Calculated properties

r2SCAN gives Sc5YGaN7 [R3m, rhombohedral] a cell volume (hexagonal axes) of 487.6 Å³ and a number of formula units Z of 3.
r2SCAN gives Al5O3N3 [Pmm2, orthorhombic] a volume of the conventional unit cell of 124.1 Å³ and a number of atoms in the cell of 11.